Within PBE+U, Co₂O₇Rb₂Si₂ (P3̄1m, No. 162) is found to have a unit cell volume of 159.4 Å³, a number of atoms in the cell of 13 and a volume per atom of 12.26 Å³. Within rev-vdW-DF2, orthorhombic PdS2 (Pbca) is found to have a unit cell volume (Z = 4) of 229.8 Å³. AgSSbSe₂ (Cmc2₁, No. 36) was studied in mBEEF, where its unit cell volume equals 498.9 Å³ and its number of atoms in the cell equals 20. Within PBE, Ca2NdIn (Fm-3m) is found to have a unit cell volume (Z = 4) of 521.3 Å³. AgGeKS₃ (P2₁, No. 4) was studied in PBE+D3(BJ), where its unit cell volume (12 atoms) equals 292.1 Å³. the barium calcium bismuth oxide Ba₂Ca₃Bi₂O₂ (P4̄m2, No. 115) was studied in HSE06, where its unit cell volume equals 257.7 Å³ and its number of formula units Z equals 1. Within PBE+D3(BJ), 2H-tantalum disulfide is found to have a unit cell volume (Z = 2) of 110.5 Å³ and a volume per atom of 18.41 Å³. AsCd₂Cu₃O₆ (C2/m, No. 12) was studied in MACE-MPA-0 (machine-learned potential), where its unit cell volume (24 atoms) equals 329.9 Å³. the rubidium niobium fluoride Rb₂NbF₄ (I4/mmm, No. 139) was studied in PET-MAD-S 1.6 (machine-learned potential), where its unit cell volume (Z = 2) equals 256.9 Å³. VCrP (P-62m) was studied in r2SCAN, where its unit cell volume (Z = 3) equals 106.4 Å³. Within HSE06, Ga₇N₃Sb₄ (R3, No. 146) is found to have a unit cell volume (hexagonal axes, 42 atoms) of 818.0 Å³ and a volume per atom of 19.48 Å³. Within LDA, Li2ZnSi (P63/mmc) is found to have a unit cell volume of 118.8 Å³, a number of formula units Z of 2 and a volume per atom of 14.85 Å³. Within BLYP, copper(I) fluoride (CuF) (F4̄3m, No. 216) is found to have a unit cell volume of 121.1 Å³ and a number of atoms in the cell of 8. Within MACE-MPA-0 (machine-learned potential), the scandium gold germanide ScAuGe (P6₃mc, No. 186) is found to have a unit cell volume (6 atoms) of 113.2 Å³. Within SevenNet-l3i5 (machine-learned potential), RuCu₃Al₃ intermetallic (R3m, No. 160) is found to have a unit cell volume (hexagonal axes, Z = 3) of 286.7 Å³ and a volume per atom of 13.65 Å³. Within PBEsol, SrAgZn2Sn (Imm2) is found to have a unit cell volume (10 atoms) of 219.8 Å³. Within PBEsol, Au₂InSn intermetallic (R3̄m, No. 166) is found to have a unit cell volume (hexagonal axes, 12 atoms) of 266.5 Å³. Fe₃Ni₈ intermetallic (C2/m, No. 12) was studied in r2SCAN, where its unit cell volume (Z = 2) equals 239.1 Å³. SnSi7C8 (P3m1) was studied in PBE, where its unit cell volume equals 178.9 Å³, its number of formula units Z equals 1 and its volume per atom equals 11.18 Å³. Within r2SCAN+rVV10, the cesium calcium mercury chloride CsCaHgCl₅ (C2/c, No. 15) is found to have a unit cell volume (32 atoms) of 1025 Å³. the scandium niobium fluoride ScNbF₇ (C2/m, No. 12) was studied in r2SCAN+rVV10, where its unit cell volume equals 478.1 Å³ and its number of formula units Z equals 4. Br₂GaI (C2/m, No. 12) was studied in rVV10, where its unit cell volume equals 587.1 Å³ and its number of atoms in the cell equals 16. the thallium gallium molybdenum oxide TlGaMo₂O₈ (P3̄m1, No. 164) was studied in r2SCAN, where its unit cell volume equals 203.5 Å³ and its number of formula units Z equals 1. Within N12, the lanthanum palladium silicide La₂PdSi (Amm2, No. 38) is found to have a unit cell volume (Z = 2) of 198.0 Å³.